First-principles data

Calculations on CaRu2SiAs (space group I4mm) with r2SCAN meta-GGA yield an elastic shear modulus of 70.9 GPa, a modulus of elasticity of 178 GPa, a Poisson's ratio σ of 0.25, a mass per unit volume of 6.62 g cm⁻³, a bulk modulus of 116 GPa and an elastic anisotropy (universal index) of 0.46. With r2SCAN meta-GGA, we obtain for a neutral Ge-site vacancy (V_Ge) in inverse Heusler Fe2CoGe (μ_Ge at the Ge-rich limit) (remark: ends as Fe on Ge's site beside a vacancy of Fe) an unrelaxed defect formation energy of 2.88 eV and a net magnetic moment change Δμ of 3.2 μ_B. With r2SCANh, we obtain for MgTiN2 (space group R-3m) a computed bandgap of 1.25 eV. With r2SCAN+U, we obtain for RbMnCl3·2H2O (space group P-1) an energy above the hull (EAH) of 0.0 meV atom⁻¹ and a mass per unit volume of 2.62 g cm⁻³. Experiment gives it a density of 2.61 g/cm³ (β, calculated from unit cell, X-ray density). With r2SCAN with HSE06 band edges, we obtain for a native Ni interstitial (Ni_i) in 2H-BaNiO3 an unpaired electron count at charge +2 of 0.00, an unpaired electron count at charge +1 of 1, an unpaired electron count at charge 0 of 0.00, an unpaired electron count at charge -1 of 1 and an unpaired electron count at charge -2 of 4. With PET-OMAD-S (machine-learned potential), we obtain for CsLiZnSe2 (space group I-4m2) a bulk modulus K of 29 GPa. With r2SCAN+rVV10, we obtain for Ba2RhSbN (space group P4/mmm) a bare intraband plasma frequency ħω_p of 4.12 eV, a minimum Drude plasma frequency over polarization directions of 1.78 eV, a lowest-energy plasmon of 10.15 eV, a percentage of solar radiation absorbed by an opaque slab of 53 % and a hyperbolic bandwidth of 1.21 eV. Calculations on BaMg2Zn3 (space group Cmcm) with r2SCAN meta-GGA yield a mean atomic volume of 23.7 A^3/atom. Calculations on Mg6Pd (space group Cmcm) with r2SCAN meta-GGA yield a Pd 4d partial density of states at the Fermi level per eV per Pd atom of 0.085. Calculations on a Cd-site vacancy (V_Cd) in Ag2CdSiTe4 (space group I-42m) (growth conditions most conducive to defect formation) with r2SCAN+rVV10 with HSE06 band edges (remark: further charges may be stable) yield a formation energy at the VBM for charge state +2 of 2.00 eV, a formation energy at the VBM for charge state -1 of 1.43 eV and a formation energy at the VBM for charge state -2 of 1.65 eV. Calculations on Cu2MnZrS4 (space group Fmm2) with HSE06 hybrid DFT yield a heat of formation of -1.02 eV per atom. Calculations on Ti2InAl (space group P4/mmm) with r2SCAN meta-GGA yield a logarithmic volume derivative of the magnetic moment of 11.4 and a bulk modulus of 107 GPa.